Simulation summary

Ba2MgFe2B2P4O18 [P-1]
functional: r²SCAN+U shifted to the HSE06 gap
n_∞: 1.69
optical permittivity ε_opt: 2.84
index of refraction n for 589 nm light: 1.70
birefringence Δn at long wavelengths: 0.013
birefringence Δn at 589 nm: 0.014
reciprocal dispersive power: 66